Calculated properties

We ran DFT (r2SCAN) on Ca$_4$MgAg in F$\bar{4}$3m, no. 216 and found that its average atomic basin volume of calcium from Bader analysis is 21.5 Å3, its average atomic basin volume of magnesium from Bader analysis is 56.5 Å3 and its average atomic basin volume of silver from Bader analysis is 58.9 Å3.
We ran r²SCAN+rVV10 on Ag5Si2Te7 in C2 and found that its normalized first moment of the occupied Te 5p projected density of states about E$_F$ is -2.75 eV.